DFT results

## intermetallic GdRuGa3 [Pm-3m]
r2SCAN+rVV10 results
volume of the unit cell: 260.9 Å³
number of atoms in the cell: 15